Formula & Symmetry & Functional & Result \\
\hline
hexagonal SrCuSn & P63/mmc & DFT (PBEsol) & conventional cell volume (6 atoms) 157.8 Å³ \\
tetragonal Sc3NbCo4 & I4/mmm & r2SCAN meta-GGA & conventional cell volume (16 atoms) 244.0 Å³; volume per atom 15.25 Å³ \\
Ti4Pt2Zn5 & P2/m & r2SCAN meta-GGA & conventional cell volume 170.6 Å³; number of formula units Z 1 \\
monoclinic Sc4AlInN6 & C2 & r2SCAN meta-GGA & conventional cell volume (24 atoms) 266.5 Å³ \\
orthorhombic NbVO5 & Pna21 & HSE06 hybrid DFT & conventional cell volume 456.7 Å³; number of atoms in the cell 28 \\
hexagonal PrAg4Zn & P63mc & r2SCAN meta-GGA & conventional cell volume 234.1 Å³; number of atoms in the cell 12 \\
rhombohedral NaCd4Bi3 & R-3m & DFT (PBE) & conventional cell volume (hexagonal axes) 763.2 Å³; number of formula units Z 3 \\
orthorhombic CoAgSn2 & Pmn21 & PET-OMat-S (machine-learned potential) & conventional cell volume 154.7 Å³; number of formula units Z 2 \\
orthorhombic Gd2Ir2CuSi3 & Amm2 & r2SCAN meta-GGA & conventional cell volume 279.4 Å³; number of formula units Z 2; volume per atom 17.46 Å³ \\
NbS2 & R-3m & rVV10 & conventional cell volume (hexagonal axes) 184.3 Å³; number of atoms in the cell 9 \\
orthorhombic Sr2Mn2SiGe & Pmm2 & PET-OMat-S (machine-learned potential) & conventional cell volume 152.3 Å³; number of formula units Z 1; volume per atom 25.38 Å³ \\
orthorhombic IrRuCu2Al4 & Cmm2 & r2SCAN meta-GGA & conventional cell volume (Z = 2) 211.6 Å³ \\
cubic Cs2MgHgF6 & Fm-3m & HSE06 hybrid DFT & conventional cell volume 675.2 Å³; number of atoms in the cell 40; volume per atom 16.88 Å³ \\
cubic rubidium aluminate (RbAlO2) & Fd-3m & PET-MAD-S 1.6 (machine-learned potential) & conventional cell volume (Z = 8) 515.6 Å³ \\
Cu3BiS4 & P-43m & r2SCAN meta-GGA & conventional cell volume 161.9 Å³; number of atoms in the cell 8; volume per atom 20.24 Å³ \\
BaCdSn2F8 & P2/m & r2SCAN+rVV10 & conventional cell volume (12 atoms) 196.7 Å³ \\